* BaGe(AsO4)2 [C2/m], at 600 K: r2SCAN meta-GGA median mean free path of heat-carrying phonons 1.6 nm, median group velocity v_g of the heat carriers 2.5 km/s, κ-weighted median phonon relaxation time 0.73 ps
* orthorhombic Ba2LaF6 [#71], temperature: 300 K: r2SCAN meta-GGA median mean free path of heat-carrying phonons 32 nm, median group velocity v_g of the heat carriers 2.2 km/s, κ-weighted median phonon relaxation time 11 ps
* Li4SrBi2 [R-3m], at 300 K: r2SCAN meta-GGA median mean free path of heat-carrying phonons 33 nm, median group velocity v_g of the heat carriers 1.8 km/s, κ-weighted median phonon relaxation time 18 ps
* tetragonal PdCrTiO6 [#102], temperature: 600 K: r2SCAN meta-GGA median mean free path of heat-carrying phonons 7.9 nm, median group velocity v_g of the heat carriers 3.8 km/s, κ-weighted median phonon relaxation time 1.4 ps
* BiNi2ScO6 [R3], at 600 K: r2SCAN+U median mean free path of heat-carrying phonons 44 nm, median group velocity v_g of the heat carriers 3.1 km/s, κ-weighted median phonon relaxation time 12 ps
* KPdZrF7 [Pnna], at 300 K: r2SCAN meta-GGA median mean free path of heat-carrying phonons 2.5 nm, median group velocity v_g of the heat carriers 1.8 km/s, κ-weighted median phonon relaxation time 1.2 ps
* tetragonal ordered ZnSe0.5S0.5 [#115], temperature: 600 K: r2SCAN meta-GGA median mean free path of heat-carrying phonons 120 nm, median group velocity v_g of the heat carriers 2.6 km/s, κ-weighted median phonon relaxation time 35 ps
* monoclinic Ir2Al9 [#14], temperature: 300 K: r2SCAN meta-GGA median mean free path of heat-carrying phonons 25 nm, median group velocity v_g of the heat carriers 3.4 km/s, κ-weighted median phonon relaxation time 5.7 ps
* orthorhombic NiSeO3 [#62], temperature: 300 K: r2SCAN+U median mean free path of heat-carrying phonons 22 nm, median group velocity v_g of the heat carriers 3.1 km/s, κ-weighted median phonon relaxation time 6.6 ps
* orthorhombic CaMnSnO4 [#74], temperature: 600 K: r2SCAN+U median mean free path of heat-carrying phonons 18 nm, median group velocity v_g of the heat carriers 3.2 km/s, κ-weighted median phonon relaxation time 4.7 ps
* trigonal YCrSeO6 [#163], temperature: 300 K: r2SCAN+U median mean free path of heat-carrying phonons 37 nm, median group velocity v_g of the heat carriers 3.5 km/s, κ-weighted median phonon relaxation time 11 ps
* ZnZrF6 [R-3], at 300 K: r2SCAN meta-GGA median mean free path of heat-carrying phonons 7.1 nm, median group velocity v_g of the heat carriers 2.4 km/s, κ-weighted median phonon relaxation time 2.9 ps